Calculated properties

r2SCAN with the RPA's correction predicts that the neutral Pt vacancy in CdPt7 (Fm-3m) has a platinum vacancy energy E_vac with the random-phase approximation (RPA) correction of 1.21 eV.